Li29MgZnO(CN2)15(NH2) (space group Cm)
functional: derived from HSE06, and from the study of self-trapping (r²SCAN+rVV10, with the carrier's self-interaction removed), with any spin-orbit correction
calculated Eg (incl. any SOC shift) − STH level depth: 2.44 eV

BiO2 (space group C2/c)
functional: derived from HSE06, and from the study of self-trapping (r²SCAN, with the carrier's self-interaction removed), with any spin-orbit correction
calculated Eg (incl. any SOC shift) − STH level depth: 1.49 eV